{"formula": "GaNi2Pd", "sg": "P4/mmm", "case": "-0.8% (110) biaxial strain", "xc": "r2SCAN", "strain along the (110) plane normal [%]": 0.683}
{"formula": "NiRu2Y3", "sg": "P4/mmm", "case": "-1% (110) biaxial strain", "xc": "r2SCAN", "strain along the (110) plane normal [%]": 0.868}
{"formula": "CdAs2", "sg": "I4122", "case": "+1% (110) biaxial strain", "xc": "HSE06", "strain along the (110) plane normal [%]": -0.554}